Simulation summary

Li2HgSiS2Se2 [Fmm2, orthorhombic] was studied in DFT (LDA), where its unit cell volume equals 676.9 Å³, its number of formula units Z equals 4 and its volume per atom equals 21.15 Å³.

Within DFT-r2SCAN, LaYIn [P63/mmc] is found to have a unit cell volume of 184.1 Å³, a number of formula units Z of 2 and a volume per atom of 30.68 Å³.

Within rigid-ion Morse (force field), magnesium metasilicate (MgSiO3) [C2/m, monoclinic] is found to have a volume of the conventional unit cell of 203.0 Å³ and a number of atoms in the cell of 20.

SrTiN2 [R-3m, rhombohedral] was studied in DFT-r2SCAN, where its volume of the conventional unit cell (hexagonal axes) equals 152.8 Å³ and its number of formula units Z equals 3.